At the r2SCAN with HSE06 band edges level, the point defect Cl_{S} in copper thiocyanate (CuSCN) in #186 shows an unpaired electron number in the q = 0 state of 1 and an unpaired electron number in the q = -1 state of 0.00.
According to r2SCAN+rVV10, K2Sb2Se3S in #1 has a computed spin-orbit-corrected direct band-gap energy of 1.44 eV.
According to DFT (r2SCAN), ScPdAs in #186 has an EFG V_zz (Sc) of 0.82 ×10²¹ V/m², a η_Q(Sc) of 0.00, a Sc quadrupolar coupling constant C_Q (absolute value) of 4.37 MHz, a Sc NQR frequency ν_NQR (highest line) of 0.937 MHz, an EFG V_zz (As) of 5.58 ×10²¹ V/m² and a η_Q(As) of 0.00.
According to DFT (r2SCAN), MnRhAs2 in #164 has a saturation magnetization of 0.72 T and a spin polarization at E_F of 65 %.
According to PBEsol+DMFT, FePtPd2 in #156 has a largest persistent d-electron local moment in the paramagnet of 2.758 μB and a maximum short-time (τ = 0) d-shell moment of 2.931 μB.
According to DFT (r2SCAN), strontium metaniobate (SrNb2O6) in #193 has a Nb 4d orbital occupancy per atom of 2.5, an occupied Nb 4d band center relative to the valence band maximum of -3.36 eV, an O 2p orbital occupancy per atom of 4.9 and an occupied O 2p band center relative to the valence band maximum of -1.79 eV.
At the DFT (r2SCAN) level, Y2MnRu3 in #166 shows a crystal density of 8.32 g/cc.
According to DFT (r2SCAN), a statistically disordered mixed crystal of CuAl0.107B0.893Se2 in #122 has a mean nearest-neighbour Al–Se distance of 2.35 Å and a mean nearest-neighbour B–Se distance of 2.10 Å.
According to r2SCAN+rVV10, Ba2ScHfSe6 in #225 has a mean Bader charge on barium atoms of 1.55 e, a mean Bader charge on scandium atoms of 1.78 e, a mean Bader charge on hafnium atoms of 2.11 e and a mean Bader charge on selenium atoms of -1.16 e.
According to DFT (r2SCAN), alpha-CdSO4 in Pmn21 has a hole effective mass along b of 2.5 m₀, a hole eff. mass (a direction) of 5.5 m₀ and a hole effective mass along [001] of 10 m₀.
According to DFT (r2SCAN), RaPt2O6 in #162 has a shortest Pt–O distance of 1.98 Å and a shortest Ra–O distance of 2.74 Å.
At the DFT-PBEsol level, FeCoNi3 in #160 shows a net spin moment of 1.19 Bohr magnetons per atom.
At the r2SCAN+rVV10 level, Ni(111) on Hf-ended SrHfO3(101) (orthorhombic perovskite structure) shows an interfacial separation of 2.15 Å.
According to DFT (r2SCAN), Y6ZnGe2S14 in #143 has a dE_g/dP of 42.0 meV/GPa, a computed band-gap deformation potential dE_g/d ln V of -2.58 eV, a computed volume deformation potential of the minimum direct band gap of -2.57 eV and a hydrostatic bulk modulus of 61.5 GPa.
According to DFT (r2SCAN), Ta3WRu2 in #123 has an unscreened free-carrier plasma energy ħω_p of 4.07 eV, a lowest unscreened intraband plasma energy over electric-field directions of 3.15 eV, a first (lowest) plasmon energy of 15.81 eV, a solar absorptivity of the opaque material of 41 %, a light transmittance τ_v of a 10 nm layer of 13 % and a hyperbolic spectral bandwidth Δ(ħω) of 0.00 eV.
At the PET-OMat-S+D3(BJ) (machine-learned potential) level, Ba2TlInSb2 in Cm shows an average volume per atom of 37.7 Å3/atom.
At the r2SCAN+U level, the CsCrP2O7(110) surface in #14 (outermost layer O, subsurface CsO and Cs) shows a position of filled surface states above the valence band edge of 0.25 eV, an energy of the lowest unoccupied surface state below the CBM of 0.73 eV and a mean in-plane tensile surface stress of 1.0 N/m.
According to DFT-PBEsol, TiMo4In in #216 has a lowest ω_opt(Γ) (< 0 if imaginary) of 131.0 cm^-1.
According to DFT (r2SCAN), BaMg2In in #63 has a G-modulus of 18.0 GPa, a Young's modulus of 45.0 GPa, a Poisson's ratio σ of 0.25, a crystal density of 3.87 g/cc, a hydrostatic bulk modulus of 29.6 GPa and a universal elastic anisotropy index of 0.49.
At the DFT (r2SCAN) level, zirconium nickel stannide half-Heusler shows a G-modulus of 80.9 GPa, a Young's modulus of 202 GPa, a Poisson's ratio σ of 0.25, a crystal density of 7.81 g/cc, a hydrostatic bulk modulus of 132 GPa and a universal elastic anisotropy index of 0.07. In experiments on ZrNiSn (F-43m), the shear modulus is 85 GPa (half-Heusler, isotropic polycrystal, printed as c44, RUS), the Young's modulus is 187.7 GPa (half-Heusler, polycrystal, hot-pressed, RUS), the Poisson's ratio is 0.249 (half-Heusler, polycrystal, hot-pressed) and the density is 7.81 g/cm³ (MgAgAs type, X-ray density, X-ray powder diffraction).
According to DFT (r2SCAN), TiMo2 in #139 has a bulk modulus B of 203 GPa.
At the DFT (r2SCAN) level, L12 MnPt3 (remark: without LO-TO splitting) shows a highest optical phonon frequency at Γ of 207 cm^-1.
According to DFT (r2SCAN), Ti4CoRh in #123 has a density of electronic states at ε_F of 0.60 per eV per atom.
According to HSE06 with spin–orbit coupling, mobile electrons in NaBaSbS3 in #14 has a S (600 K, doping 1e+18 cm⁻³) of -626 μV K⁻¹, a S (600 K, doping 1e+19 cm⁻³) of -428 μV K⁻¹, a S (600 K, doping 1e+20 cm⁻³) of -234 μV K⁻¹ and a S (600 K, doping 1e+21 cm⁻³) of -71 μV K⁻¹.
According to r2SCAN+rVV10, RbThS2F in #11 has an electron effective mass along b of 0.85 m₀ and a m_e* along c of 1.0 m₀.
At the DFT (r2SCAN) level, GdTa3O9 in #11 shows a ΔH_f of -3.29 eV/atom.
According to hybrid DFT (HSE06), Rb2CaP4O12 in #82 has a computed lowest direct bandgap of 7.70 eV and a computed band gap with SOC of 7.61 eV.
According to DFT (r2SCAN), CaCo4B4 in #86 has a saturation magnetization of 0.12 T and a spin polarization at E_F of -12 %.
At the r2SCAN+rVV10 level, a film of orthorhombic BaPd (010) on rock-salt LiF (100) (remark: this method failed a lab check: work of separation) shows an interfacial work of separation of 0.271 J m⁻².
At the r2SCAN with spin–orbit coupling level, holes in SrSn2F6 in C2/c shows a S (900 K, doping 1e+18 cm⁻³) of 780 μV K⁻¹, a S (900 K, doping 1e+19 cm⁻³) of 582 μV K⁻¹, a S (900 K, doping 1e+20 cm⁻³) of 383 μV K⁻¹ and a S (900 K, doping 1e+21 cm⁻³) of 182 μV K⁻¹.
At the r2SCAN with spin–orbit coupling level, electrons in Bi2O2S in I4/mmm (remark: The undoped crystal's own electrons and holes change the coefficient by 10 μV/K or more up to 10¹⁸ per cm³ at 900 K, and the second set's often at heavier doping and lower temperature too. Those values hang on the gap, and on giving electrons and holes the same relaxation time. r2SCAN usually makes a gap too narrow. HSE06 gives these bands a gap of 1.27 eV) shows a S (300 K, doping 1e+18 cm⁻³) of -311 μV K⁻¹, a S (300 K, doping 1e+19 cm⁻³) of -134 μV K⁻¹ and a S (300 K, doping 1e+20 cm⁻³) of -41 μV K⁻¹.
At the r2SCAN+rVV10 level, the point defect Ge_{As} in NaMgAsO4 in #82 (1/5 substitution) shows a substitutional energy of 1.88 eV.